strontium aluminum sulfide SrAl<sub>2</sub>S<sub>4</sub> in Cccm, orthorhombic by DFT-r2SCAN => convex hull distance ΔE<sub>hull</sub> 9 meV per atom, cohesive energy E<sub>c</sub> 4.66 eV atom⁻¹, ρ 2.70 g/cm3
potassium thallium oxide KTlO in C2/m, monoclinic by r2SCAN+rVV10 => convex hull distance ΔE<sub>hull</sub> 0.0 meV per atom, cohesive energy E<sub>c</sub> 3.17 eV atom⁻¹, ρ 6.32 g/cm3, ΔH<sub>f</sub> (incl. SOC) -1.106 eV atom⁻¹
tin vanadium fluoride Sn<sub>2</sub>VF<sub>6</sub> in P-3m1, trigonal by r2SCAN+U => convex hull distance ΔE<sub>hull</sub> 103 meV per atom, ρ 4.76 g/cm3, ΔH<sub>f</sub> (incl. SOC) -2.520 eV atom⁻¹
Ba3OS2 in C2/c by r2SCAN+rVV10 => convex hull distance ΔE<sub>hull</sub> 107 meV per atom, cohesive energy E<sub>c</sub> 5.08 eV atom⁻¹, ρ 4.51 g/cm3
NaPr2OsO6 in P21/c by DFT-r2SCAN (remark: 4f levels left out) => convex hull distance ΔE<sub>hull</sub> 0.0 meV per atom, ρ 7.42 g/cm3, total magnetic moment without the 4f contribution 0.00 μB per formula unit, ΔH<sub>f</sub> (incl. SOC) -2.573 eV atom⁻¹
potassium uranium bromide KUBr<sub>6</sub> in C2/m, monoclinic by r2SCAN+rVV10 => convex hull distance ΔE<sub>hull</sub> 0.0 meV per atom, cohesive energy E<sub>c</sub> 3.56 eV atom⁻¹, ρ 4.34 g/cm3, ΔH<sub>f</sub> (incl. SOC) -1.596 eV atom⁻¹
Cs<sub>3</sub>La(AsO<sub>4</sub>)<sub>2</sub> in P-3m1, trigonal by DFT-r2SCAN => convex hull distance ΔE<sub>hull</sub> 0.0 meV per atom, cohesive energy E<sub>c</sub> 4.66 eV atom⁻¹, ρ 4.79 g/cm3
rubidium manganese scandium sulfide Rb<sub>3</sub>MnSc<sub>3</sub>S<sub>8</sub> in R-3m, rhombohedral by r2SCAN+rVV10 => convex hull distance ΔE<sub>hull</sub> 34 meV per atom, cohesive energy E<sub>c</sub> 4.63 eV atom⁻¹, ρ 3.17 g/cm3
SrRu(BO<sub>3</sub>)<sub>2</sub> in R-3, rhombohedral by DFT-r2SCAN => convex hull distance ΔE<sub>hull</sub> 71 meV per atom, cohesive energy E<sub>c</sub> 6.08 eV atom⁻¹, ρ 4.43 g/cm3
TlFeP<sub>3</sub>O<sub>9</sub> in P1, triclinic by r2SCAN+U => convex hull distance ΔE<sub>hull</sub> 0.0 meV per atom, ρ 3.69 g/cm3, ΔH<sub>f</sub> (incl. SOC) -2.204 eV atom⁻¹
silver cobalt vanadium sulfide Ag<sub>2</sub>CoV<sub>2</sub>S<sub>6</sub> in C2/m, monoclinic by DFT-r2SCAN => convex hull distance ΔE<sub>hull</sub> 45 meV per atom, cohesive energy E<sub>c</sub> 4.11 eV atom⁻¹, ρ 4.44 g/cm3
copper palladium fluoride Cu<sub>2</sub>PdF<sub>8</sub> in P2<sub>1</sub>/c, monoclinic by DFT-r2SCAN => convex hull distance ΔE<sub>hull</sub> 27 meV per atom, cohesive energy E<sub>c</sub> 3.37 eV atom⁻¹, ρ 4.66 g/cm3
cesium silver hafnium chloride CsAgHfCl<sub>6</sub> in P-31c, trigonal by r2SCAN+rVV10 => convex hull distance ΔE<sub>hull</sub> 63 meV per atom, cohesive energy E<sub>c</sub> 3.96 eV atom⁻¹, ρ 3.47 g/cm3, ΔH<sub>f</sub> (incl. SOC) -1.899 eV atom⁻¹
Ra<sub>2</sub>CdO<sub>2</sub>Cl<sub>2</sub> in C2/m, monoclinic by r2SCAN+rVV10 => convex hull distance ΔE<sub>hull</sub> 23 meV per atom, cohesive energy E<sub>c</sub> 4.27 eV atom⁻¹, ρ 6.27 g/cm3, ΔH<sub>f</sub> (incl. SOC) -2.414 eV atom⁻¹
europium yttrium gold telluride EuYAuTe<sub>3</sub> in Cmcm, orthorhombic by r2SCAN+rVV10 => convex hull distance ΔE<sub>hull</sub> 14 meV per atom, cohesive energy E<sub>c</sub> 4.37 eV atom⁻¹, ρ 7.72 g/cm3, ΔH<sub>f</sub> (incl. SOC) -1.348 eV atom⁻¹
sodium nickel iridium oxide NaNiIrO<sub>4</sub> in Imma, orthorhombic by r2SCAN+U => convex hull distance ΔE<sub>hull</sub> 36 meV per atom, ρ 6.72 g/cm3, ΔH<sub>f</sub> (incl. SOC) -1.250 eV atom⁻¹